r2SCAN+rVV10 gives monoclinic BaAu2GeSe2S2 (space group C2, #5) (at 300 K) a force from third-order IFCs as % of that from second-order IFCs at classical thermal displacements of 21, a % of heat-carrying phonon scattering from 4ph processes of 13 and a coherence contribution to lattice thermal conductivity in percent of 5.
r2SCAN+U gives NiRhAsO6 (space group P-31c) (at 600 K) a force from third-order IFCs as % of that from second-order IFCs at classical thermal displacements of 18, a % of heat-carrying phonon scattering from 4ph processes of 8 and a coherence contribution to lattice thermal conductivity in percent of 7.